Computed values

| Formula | Space group | Theory | Result |
|---|---|---|---|
| HfNiSi$_2$ | No. 129 | r2SCAN meta-GGA | unit cell volume 118.0 Å³; number of atoms in the cell 8 |
| Ti$_2$Rh$_3$Au | No. 10 | r2SCAN meta-GGA | unit cell volume 88.54 Å³; number of atoms in the cell 6; volume per atom 14.76 Å³ |
| PbHg5S2Te4 | P3m1 | MACE-MPA-0 (machine-learned potential) | unit cell volume (12 atoms) 422.3 Å³ |
| MoSSe | P-6m2 | PBE+D3(BJ) | unit cell volume (6 atoms) 110.7 Å³; volume per atom 18.44 Å³ |
| FeSc2TaS6 | P-31m | HSE06 hybrid DFT | unit cell volume 203.1 Å³; number of atoms in the cell 10 |
| Zr$_2$CoRuSi$_2$ | No. 12 | r2SCAN+rVV10 | unit cell volume 183.5 Å³; number of atoms in the cell 12 |
| AlBNAs | No. 160 | rev-vdW-DF2 | unit cell volume (hexagonal axes) 308.4 Å³; number of formula units Z 6 |
| Tl$_2$SrO$_2$ | No. 166 | r2SCAN meta-GGA | unit cell volume (hexagonal axes) 318.9 Å³; number of formula units Z 3 |
| LaPd$_2$Au | No. 166 | r2SCAN meta-GGA | unit cell volume (hexagonal axes) 255.1 Å³; number of atoms in the cell 12 |
| copper tantalum telluride (Cu$_3$TaTe$_4$) | No. 215 | HSE06 hybrid DFT | unit cell volume (8 atoms) 218.8 Å³ |
| ScMg$_3$ | No. 194 | r2SCAN meta-GGA | unit cell volume (Z = 2) 182.6 Å³ |
| K$_2$PdCl$_3$Br | No. 38 | r2SCAN+SOC | unit cell volume (14 atoms) 424.0 Å³ |
| Pb$_3$TiO$_6$ | No. 36 | r2SCAN+rVV10 | unit cell volume (Z = 4) 608.4 Å³; volume per atom 15.21 Å³ |
| CdZnSe$_2$ | No. 115 | GGA-PBEsol | unit cell volume 100.1 Å³; number of formula units Z 1; volume per atom 25.03 Å³ |
| Mo2Mn6Si2B3 | Pmmn | r2SCAN meta-GGA | unit cell volume (26 atoms) 299.0 Å³ |
| Na2AuP | Cmcm | HSE06 hybrid DFT | unit cell volume 346.9 Å³; number of formula units Z 4 |
| SrMgO$_2$ | No. 62 | rigid-ion Morse (force field) | unit cell volume 225.0 Å³; number of formula units Z 4 |
| YbCoO$_3$ | No. 62 | r2SCAN+U | unit cell volume 202.0 Å³; number of formula units Z 4 |
| BaMg3Pt2 | C2/m | r2SCAN meta-GGA | unit cell volume (Z = 4) 558.5 Å³ |
| BaPbSnBr6 | P42nm | r2SCAN+rVV10 | unit cell volume 709.4 Å³; number of atoms in the cell 18; volume per atom 39.41 Å³ |
| Gd2Ni8P | Amm2 | r2SCAN meta-GGA | unit cell volume (22 atoms) 301.4 Å³ |
| MnFe$_3$Ni$_3$Co | No. 25 | r2SCAN meta-GGA | unit cell volume 184.8 Å³; number of atoms in the cell 16 |
| Hf$_2$ZrC$_2$F$_2$ | No. 166 | r2SCAN meta-GGA | unit cell volume (hexagonal axes, Z = 3) 275.5 Å³; volume per atom 13.12 Å³ |
| Ra2UPuO6 | Fm-3m | r2SCAN+U | unit cell volume 716.0 Å³; number of formula units Z 4 |